HSEsol run on cubic CdSe [F-43m, No. 216], -0.5% equibiaxial strain in (001) finished: calculated smallest direct gap = 1.435 eV; vs experiment: unstrained CdSe (sphalerite, F-43m): band gap 1.7 eV (300 K, direct)
vdW-DF-cx run on pyrite-type CuS2 (remark: doubtful: it includes the strain energy of another functional's geometry) finished: formation energy = -0.33 eV/atom